DFT results

[GGA-PBE] ordered PtGe0.25Si0.75 (#6): unit cell volume = 126.0 Å³, number of atoms in the cell = 8
[revTPSS] Au2Bi (#227): unit cell volume (24 atoms) = 503.0 Å³
[BEEF-vdW] stannite copper cadmium tin sulfide: unit cell volume = 357.4 Å³, number of atoms in the cell = 16
[MACE-MPA-0+D3(BJ) (machine-learned potential)] BiSb3Te6 (#8): unit cell volume = 643.7 Å³, number of atoms in the cell = 20
[r2SCAN+U] RbCoCrF6 (#12): unit cell volume = 546.1 Å³, number of atoms in the cell = 36
[GGA-PBEsol] Sc2MoAl2Ga (C2/m): unit cell volume (12 atoms) = 209.9 Å³, volume per atom = 17.49 Å³
[r²SCAN] TlAg23S8F8 (#1): unit cell volume (Z = 1) = 724.8 Å³
[r2SCAN+rVV10] RbTa2PS2 (#194): unit cell volume = 226.2 Å³, number of formula units Z = 2, volume per atom = 18.85 Å³
[HSE] Ba2AlNbO6 (Fm-3m): unit cell volume (40 atoms) = 502.4 Å³
[GGA-PBEsol] AcAu2 (#141): unit cell volume (Z = 4) = 313.7 Å³
[PET-MAD-S 1.6 (machine-learned potential)] RbNaTeI6 (#149) (remark: doubtful: it relaxed to a cell whose proportions differ from the given one's by over 8%): unit cell volume (Z = 1) = 448.3 Å³
[MACE-MPA-0 (machine-learned potential)] NbTi3O8 (#12): unit cell volume (Z = 2) = 267.9 Å³
[r²SCAN] Ta5Al3C (P63/mcm): unit cell volume (Z = 2) = 277.4 Å³
[CHGNet 0.3.0 (machine-learned potential)] smithsonite (zinc carbonate) (#167): unit cell volume (hexagonal axes, Z = 6) = 295.0 Å³
[r²SCAN] BaIrO2 (#63): unit cell volume = 276.5 Å³, number of atoms in the cell = 16
[GGA-PBE] TiWN (P4/nmm): unit cell volume (Z = 2) = 72.33 Å³
[r2SCAN+U+rVV10] Tl2VCl6 (#139): unit cell volume = 449.3 Å³, number of formula units Z = 2, volume per atom = 24.96 Å³
[rVV10] NbSn (#139): unit cell volume = 188.4 Å³, number of formula units Z = 4
[GGA-PBE] BaCuMn2O6 (#12): unit cell volume (Z = 2) = 280.8 Å³, volume per atom = 14.04 Å³
[GGA-PBEsol] niobium gallium carbide MAX phase (#194): unit cell volume (Z = 2) = 113.4 Å³
[GGA-PBE] wurtzite CdSe (P63mc): unit cell volume = 118.3 Å³, number of atoms in the cell = 4, volume per atom = 29.58 Å³
[GGA-PBE] Cs3Tl3Cr2Se6 (#189): unit cell volume (14 atoms) = 544.3 Å³
[OFR2] BaTiP2 (R-3m): unit cell volume (hexagonal axes) = 266.4 Å³, number of formula units Z = 3, volume per atom = 22.20 Å³
[PET-OMat-S (machine-learned potential)] Hf6CuAs2 (#189): unit cell volume = 172.1 Å³, number of atoms in the cell = 9, volume per atom = 19.12 Å³
[GGA-PBEsol] ordered Mg0.5Cd0.5Se (#156): unit cell volume (4 atoms) = 108.8 Å³
[LDA] ZrSn2C3 (Imm2): unit cell volume (12 atoms) = 186.7 Å³
[r2SCAN+rVV10] Ca3BiAs (Pmmn): unit cell volume = 302.4 Å³, number of atoms in the cell = 10
[r²SCAN] YScO3 (yttrium scandate) (#74): unit cell volume (20 atoms) = 250.1 Å³, volume per atom = 12.51 Å³
[GGA-PBEsol] brucite magnesium hydroxide: unit cell volume (Z = 1) = 39.40 Å³
[rVV10] CdAt2 (#164): unit cell volume = 118.6 Å³, number of formula units Z = 1
[r²SCAN] KHgAs (#129): unit cell volume (6 atoms) = 168.6 Å³, volume per atom = 28.10 Å³
[r²SCAN] Sc2Ru3Ga (#166): unit cell volume (hexagonal axes) = 295.2 Å³, number of atoms in the cell = 18